| compound | symmetry | theory | remark | result |
|---|---|---|---|---|
| Ba2ZnSb2 | Ibam | r2SCAN + SOC | The undoped crystal's own electrons and holes change the coefficient by 10 μV/K or more up to 10¹⁹ per cm³ at 600 K and up to 10¹⁹ at 900 K, and the second set's often at heavier doping and lower temperature too. Those values hang on the gap, and on giving electrons and holes the same relaxation time. r2SCAN usually makes a gap too narrow. HSE06 gives these bands a gap of 0.58 eV | undoped carriers of each sign (300 K) 9.5e+15 per cm³; undoped carriers of each sign (600 K) 1.5e+18 per cm³; undoped carriers of each sign (900 K) 1.1e+19 per cm³ |
| Ba2MgP2 | Cmc21 | HSE06 + SOC | - | undoped carriers of each sign (900 K) 4.6e+15 per cm³ |
| Ba3Hf2Se7 | I4/mmm | HSE06 + SOC | - | undoped carriers of each sign (600 K) 7.1e+15 per cm³; undoped carriers of each sign (900 K) 3.1e+17 per cm³ |
| SrAgP | P63/mmc | HSE06 + SOC | - | undoped carriers of each sign (600 K) 7.1e+15 per cm³; undoped carriers of each sign (900 K) 3.3e+17 per cm³ |
| Ba9Ge4O | I4/m | r2SCAN + SOC | The undoped crystal's own electrons and holes change the coefficient by 10 μV/K or more up to 10¹⁸ per cm³ at 300 K, up to 10²⁰ at 600 K and up to 10²⁰ at 900 K, and the second set's often at heavier doping and lower temperature too. Those values, of which some even have their sign reversed, hang on the gap, and on giving electrons and holes the same relaxation time. r2SCAN usually makes a gap too narrow. HSE06 gives these bands a gap of 0.39 eV | undoped carriers of each sign (300 K) 4.7e+16 per cm³; undoped carriers of each sign (600 K) 5.1e+18 per cm³; undoped carriers of each sign (900 K) 3.7e+19 per cm³ |
| CuBSe2 | C2/m | r2SCAN + SOC | The undoped crystal's own electrons and holes change the coefficient by 10 μV/K or more up to 10²¹ per cm³ at 300 K, up to 10²¹ at 600 K and up to 10²¹ at 900 K, and the second set's often at heavier doping and lower temperature too. Those values hang on the overlap, and on giving electrons and holes the same relaxation time. r2SCAN can close a real gap | undoped carriers of each sign (300 K) 5.8e+20 per cm³; undoped carriers of each sign (600 K) 6.5e+20 per cm³; undoped carriers of each sign (900 K) 7.7e+20 per cm³ |
| Sr2Sb | I4/mmm | r2SCAN + SOC | The undoped crystal's own electrons and holes change the coefficient by 10 μV/K or more up to 10²⁰ per cm³ at 300 K, up to 10²¹ at 600 K and up to 10²¹ at 900 K, and the second set's often at heavier doping and lower temperature too. Those values, of which some even have their sign reversed, hang on the overlap, and on giving electrons and holes the same relaxation time. r2SCAN can close a real gap | undoped carriers of each sign (300 K) 1.4e+20 per cm³; undoped carriers of each sign (600 K) 2.7e+20 per cm³; undoped carriers of each sign (900 K) 4e+20 per cm³ |
| Y3BiO6 | Cmc21 | r2SCAN + SOC | - | undoped carriers of each sign (900 K) 3.1e+15 per cm³ |
| CdSbP | C2 | r2SCAN + SOC | The undoped crystal's own electrons and holes change the coefficient by 10 μV/K or more up to 10¹⁸ per cm³ at 600 K and up to 10¹⁹ at 900 K, and the second set's often at heavier doping and lower temperature too. Those values hang on the gap, and on giving electrons and holes the same relaxation time. r2SCAN usually makes a gap too narrow. HSE06 gives these bands a gap of 0.69 eV | undoped carriers of each sign (300 K) 8.2e+14 per cm³; undoped carriers of each sign (600 K) 2.8e+17 per cm³; undoped carriers of each sign (900 K) 2.9e+18 per cm³ |
| NdCdGa | P-62m | r2SCAN + SOC | The undoped crystal's own electrons and holes change the coefficient by 10 μV/K or more up to 10²⁰ per cm³ at 300 K, up to 10²¹ at 600 K and up to 10²¹ at 900 K, and the second set's often at heavier doping and lower temperature too. Those values, of which some even have their sign reversed, hang on the overlap, and on giving electrons and holes the same relaxation time. r2SCAN can close a real gap. In the DFT code and without spin-orbit coupling, HSE06 gives these bands no gap | undoped carriers of each sign (300 K) 2.5e+20 per cm³; undoped carriers of each sign (600 K) 3.1e+20 per cm³; undoped carriers of each sign (900 K) 4.3e+20 per cm³ |
| Lu3BiO3 | C2/m | HSE06 + SOC | - | undoped carriers of each sign (300 K) 8.6e+15 per cm³; undoped carriers of each sign (600 K) 2.3e+18 per cm³; undoped carriers of each sign (900 K) 1.8e+19 per cm³ |
| Sr2GaGeP | P21/m | HSE06 + SOC | - | undoped carriers of each sign (300 K) 9.2e+15 per cm³; undoped carriers of each sign (600 K) 1.2e+18 per cm³; undoped carriers of each sign (900 K) 8.5e+18 per cm³ |
| NiSi3P4 | I-42m | HSE06 + SOC | - | undoped carriers of each sign (600 K) 2.1e+16 per cm³; undoped carriers of each sign (900 K) 8.1e+17 per cm³ |
| Cd2Ge2AsP3 | C2 | HSE06 + SOC | - | undoped carriers of each sign (900 K) 3.3e+15 per cm³ |
| Ba2ZnBiSb | Cmc21 | HSE06 + SOC | - | undoped carriers of each sign (300 K) 1.5e+16 per cm³; undoped carriers of each sign (600 K) 6.6e+17 per cm³; undoped carriers of each sign (900 K) 3.9e+18 per cm³ |
| Ca3W2N6 | I4/mmm | HSE06 + SOC | - | undoped carriers of each sign (300 K) 4.9e+20 per cm³; undoped carriers of each sign (600 K) 5e+20 per cm³; undoped carriers of each sign (900 K) 5.2e+20 per cm³ |